At the PBEsol level, rhombohedral Sr₂AuO₂Cl (R3̄m, #166) shows a unit-cell volume (hexagonal axes, Z = 3) of 389.0 Å³.

At the r2SCAN level, tetragonal Li₂MnGeSe₄ (I4̄2m, #121) shows a unit-cell volume of 380.0 Å³ and a number of formula units Z of 2.

According to PBE+D3(BJ), rhombohedral Bi₃SbS₆ (R3̄m, #166) has a unit-cell volume (hexagonal axes) of 1502 Å³ and a number of formula units Z of 6.

According to r2SCAN, monoclinic LaBrI₂ (P2₁/m, #11) has a unit-cell volume of 299.0 Å³ and a number of formula units Z of 2.

According to r²SCAN+rVV10, Ta7Cr (Cmmm) has a unit-cell volume (Z = 2) of 273.5 Å³.

At the r²SCAN+rVV10 level, orthorhombic PbUO₄ (Pbcm, #57) shows a unit-cell volume (Z = 4) of 361.2 Å³.

According to PBE+D3, tetragonal CaCu₂O₂ (I4₁/amd, #141) has a unit-cell volume of 261.0 Å³, a number of formula units Z of 4 and a volume per atom of 13.05 Å³.

According to r2SCAN, LiZrPtTl (F-43m) has a unit-cell volume (Z = 4) of 281.3 Å³.

According to BEEF-vdW, tetragonal MnNiSi₄ (P4/mmm, #123) has a unit-cell volume of 78.23 Å³ and a number of formula units Z of 1.

According to r2SCAN, monoclinic double perovskite Ba₂NdNbO₆ (C2/m, #12) has a unit-cell volume of 317.6 Å³ and a number of formula units Z of 2.

According to SevenNet-l3i5 (machine-learned potential), rhombohedral Mg₃La₂O₆ (R3m, #160) has a unit-cell volume (hexagonal axes) of 516.6 Å³ and a number of atoms in the cell of 33.

According to r2SCAN, cubic Li₂IrGa (F4̄3m, #216) has a unit-cell volume (Z = 4) of 209.4 Å³.

At the HSE06 level, hexagonal Mo₄AlGeC₂ (P6̄m2, #187) shows a unit-cell volume of 104.6 Å³ and a number of atoms in the cell of 8.

At the r2SCAN level, rhombohedral Mg₂PBr (R3̄m, #166) shows a unit-cell volume (hexagonal axes, 12 atoms) of 258.7 Å³.

According to HSE06+D3, tetragonal ordered CdTe₀.₂S₀.₈ (I4̄, #82) has a unit-cell volume of 521.0 Å³ and a number of atoms in the cell of 20.

At the SevenNet-l3i5+D3(BJ) (machine-learned potential) level, C16H11BrO (P1) shows a unit-cell volume (29 atoms) of 290.5 Å³ and a volume per atom of 10.02 Å³.

According to r2SCAN, Mo3B2 (P4/mbm) has a unit-cell volume of 113.6 Å³ and a number of formula units Z of 2.

According to LDA, zinc-blende GaN has a unit-cell volume (8 atoms) of 89.27 Å³ and a volume per atom of 11.16 Å³.

According to r²SCAN+U, monoclinic FeH₂B₂O₅ (Cm, #8) has a unit-cell volume (Z = 2) of 164.2 Å³.

At the r2SCAN level, monoclinic CoAl₃O₆ (Pc, #7) shows a unit-cell volume (20 atoms) of 170.0 Å³.

According to rev-vdW-DF2, NbAuAl2 (P4/mmm) has a unit-cell volume of 66.18 Å³, a number of formula units Z of 1 and a volume per atom of 16.55 Å³.

At the HSEsol level, orthorhombic TlPbMn₂SeBr₅ (Amm2, #38) shows a unit-cell volume of 547.4 Å³ and a number of formula units Z of 2.

According to r2SCAN, trigonal BaFeO₆I (P312, #149) (remark: not the ground state) has a unit-cell volume (Z = 1) of 136.6 Å³ and a volume per atom of 15.18 Å³.

At the r2SCAN level, orthorhombic Pd₄ZnCuAl₂ (Cmmm, #65) shows a unit-cell volume of 220.8 Å³, a number of formula units Z of 2 and a volume per atom of 13.80 Å³.